Calculated properties

Formula	Symmetry	Method	Result
K2Cu2HfSe4	C2/m	r²SCAN	EFG tensor eigenvalue Vzz for K -1.22 ×10²¹ V/m²; K-site field-gradient asymmetry parameter 0.03; unsigned quadrupole coupling constant (QCC) of K 1.78 MHz; highest NQR transition frequency for K 0.890 MHz; EFG tensor eigenvalue Vzz for Cu 1.40 ×10²¹ V/m²; Cu-site field-gradient asymmetry parameter 0.78
LaFeCo₂	R3̄m, #166	r²SCAN	EFG tensor eigenvalue Vzz for La -12.8 ×10²¹ V/m²; La-site field-gradient asymmetry parameter 0.00; unsigned quadrupole coupling constant (QCC) of La 63.6 MHz; highest NQR transition frequency for La 13.6 MHz; EFG tensor eigenvalue Vzz for Fe 8.90 ×10²¹ V/m²; Fe-site field-gradient asymmetry parameter 0.00
Y₄GaSiN	Cmcm, #63	r²SCAN	EFG tensor eigenvalue Vzz for Ga -3.16 ×10²¹ V/m²; Ga-site field-gradient asymmetry parameter 0.04; unsigned quadrupole coupling constant (QCC) of Ga 13.1 MHz; highest NQR transition frequency for Ga 6.54 MHz; EFG tensor eigenvalue Vzz for Si -2.22 ×10²¹ V/m²; Si-site field-gradient asymmetry parameter 0.01
Ba4Au3Al	Pmm2	r²SCAN	EFG tensor eigenvalue Vzz for Al 2.11 ×10²¹ V/m²; Al-site field-gradient asymmetry parameter 0.83; unsigned quadrupole coupling constant (QCC) of Al 7.49 MHz; highest NQR transition frequency for Al 2.04 MHz
LiAgCaI4	Imma	r²SCAN+rVV10	EFG tensor eigenvalue Vzz for Ca -0.57 ×10²¹ V/m²; Ca-site field-gradient asymmetry parameter 0.09; unsigned quadrupole coupling constant (QCC) of Ca 0.560 MHz; highest NQR transition frequency for Ca 0.120 MHz
CuRhO₂	P6₃/mmc, #194	r²SCAN	EFG tensor eigenvalue Vzz for O 0.143 ×10²¹ V/m²; O-site field-gradient asymmetry parameter 0.00; unsigned quadrupole coupling constant (QCC) of O 0.088 MHz; highest NQR transition frequency for O 0.027 MHz
LiInAs₂O₇	C2, #5	r²SCAN	EFG tensor eigenvalue Vzz for Li 0.139 ×10²¹ V/m²; Li-site field-gradient asymmetry parameter 0.88; unsigned quadrupole coupling constant (QCC) of Li 0.135 MHz; highest NQR transition frequency for Li 0.075 MHz; EFG tensor eigenvalue Vzz for In 3.00 ×10²¹ V/m²; In-site field-gradient asymmetry parameter 0.31
Y2Ni5Ga4	Fmmm	r²SCAN	EFG tensor eigenvalue Vzz for Y -4.30 ×10²¹ V/m²; Y-site field-gradient asymmetry parameter 0.87; EFG tensor eigenvalue Vzz for Ga -8.96 ×10²¹ V/m²; Ga-site field-gradient asymmetry parameter 0.44; unsigned quadrupole coupling constant (QCC) of Ga 37.0 MHz; highest NQR transition frequency for Ga 19.1 MHz